Calculated properties

R3̄m RbLaO₂(101̄4) with a P4₂/mnm SnO₂(100) overlayer / r2SCAN+rVV10 / W_sep 0.489 J m-2 / shortest distance across the interface 2.80 Å / interfacial dipole 2.14 eV
R3̄m Ba₃Nb₂O₈(011̄2) with an I4̄2m Ag₂ZnSnS₄(110) overlayer / r2SCAN+rVV10 / W_sep 0.50 J m-2 / shortest distance across the interface 2.18 Å / interfacial dipole 0.78 eV
P31c Si₃N₄(101̄0) with a Pm3̄m KMgF₃(110) overlayer / r2SCAN+rVV10 / W_sep 2.18 J m-2 / shortest distance across the interface 1.63 Å / interfacial dipole -1.72 eV
P4₂/mnm ZnSb₂O₆(101) with a P4₂/mnm RuO₂(101) overlayer, fit 2 / r2SCAN+rVV10 (remark: this method failed a lab check: work of separation) / W_sep 1.42 J m-2
Fm-3m NaH(100) on I4/mmm Ba2HfS4(001) / r2SCAN+rVV10 / W_sep 0.32 J m-2 / shortest distance across the interface 2.89 Å / interfacial dipole -0.01 eV
Pm3̄m YPd₃(100) with a Cmcm TiSi₂(010) overlayer / r2SCAN+rVV10 / W_sep 4.36 J m-2 / shortest distance across the interface 2.36 Å / contact potential difference V_CPD 0.43 eV
P4̄m2 AlInAs₂(100) [zincblende (110)] with a Pm3̄m FeCo(110) overlayer / r2SCAN+rVV10 (remark: this method failed a lab check: work of separation) / W_sep 2.49 J m-2
F4̄3m InP(110) with a Pnma Na₂S₅(110) overlayer / r2SCAN+rVV10 / W_sep 0.61 J m-2 / shortest distance across the interface 2.14 Å / interfacial dipole -0.94 eV
C2/m Ni3Sn4(20-1) on C2/c LaNbO4(010) / r2SCAN+rVV10 (remark: this method failed a lab check: work of separation) / W_sep 0.70 J m-2
P6222 NbSi2(0001) on Fm-3m CoSi2(111) / r2SCAN+rVV10 / W_sep 3.06 J m-2 / shortest distance across the interface 2.27 Å / contact potential difference V_CPD -0.991 eV
P42/mnm MnO2(101) on Pnma BaI2(001) / r2SCAN+rVV10 / W_sep 0.65 J m-2 / shortest distance across the interface 2.72 Å / interfacial dipole 0.74 eV
I4̄2d AgAlTe₂(101) with an I4̄2d CdSnAs₂(101) overlayer, fit 2 / r2SCAN+rVV10 / W_sep 0.63 J m-2 / minimum film–substrate interatomic distance 2.42 Å / interfacial dipole 0.11 eV
Pca2₁ ZrO₂(100) with a Pm3̄m NiAl(110) overlayer, fit 2 / r2SCAN+rVV10 (remark: this method failed a lab check: work of separation) / W_sep 1.02 J m-2
Fm3̄m CaTe(100) with a F4̄3m BN(110) overlayer / r2SCAN+rVV10 / W_sep 0.289 J m-2 / shortest distance across the interface 2.99 Å / interfacial dipole 0.0508 eV
Fe(110) in contact with Nb₂O₅(110) / r2SCAN+rVV10 (remark: this method failed a lab check: a work of adhesion's change between two substrates) / W_sep 1.62 J m-2 / work of adhesion (lesser of the work of separation and twice the metal surface energy) 1.62 J m-2 / contact angle 115 °
Fm3̄m Cs₂ZrCl₆(111) with a Fm3̄m Fe₃Al(111) overlayer / r2SCAN+rVV10 (remark: this method failed a lab check: work of separation) / W_sep 0.59 J m-2
P2₁/c PrCuS₂(001) with a P1̄ Te₃SeO₈(001) overlayer / r2SCAN+rVV10 / W_sep 0.45 J m-2 / shortest distance across the interface 2.42 Å / interfacial dipole -0.87 eV
C2/c LaNbO₄(110) with an I4₁/a SrWO₄(101) overlayer / r2SCAN+rVV10 / W_sep 1.49 J m-2 / shortest distance across the interface 2.44 Å / interfacial dipole 0.00401 eV
P4/mmm Sr2Nb5O9(001) on I-4 Ni3P(110) / r2SCAN+rVV10 / W_sep 1.56 J m-2 / shortest distance across the interface 2.03 Å / contact potential difference V_CPD -1.69 eV
Fddd Sc₂S₃(001) with a Fm3̄m SrO(100) overlayer / r2SCAN+rVV10 / W_sep 0.96 J m-2 / shortest distance across the interface 2.00 Å / interfacial dipole -2.44 eV
Pm3̄m ScF₃(110) with a P6₂22 TaGe₂(101̄0) overlayer / r2SCAN+rVV10 (remark: this method failed a lab check: work of separation) / W_sep 1.36 J m-2
Pmc21 InGaN2(010) [wurtzite (10-10)] on C2/c Nb2O5(100) / r2SCAN+rVV10 / W_sep 1.37 J m-2 / shortest distance across the interface 2.08 Å / interfacial dipole -1.18 eV
F4̄3m CuI(110) with a F4̄3m InAs(110) overlayer / r2SCAN+rVV10 / W_sep 0.881 J m-2 / shortest distance across the interface 2.31 Å / interfacial dipole 0.00542 eV
P2₁3 RuGe(100) with an I4/mmm CaO₂(001) overlayer / r2SCAN+rVV10 / W_sep 2.71 J m-2 / shortest distance across the interface 1.81 Å / interfacial dipole 0.0229 eV